Within HSE06, Li2GeTe2 [P-3m1] is found to have a calculated E_gap of 1.6 eV.
Na3Ti2O2(PO4)2F [#42] was studied in HSE06, where its calculated E_gap equals 5.3 eV.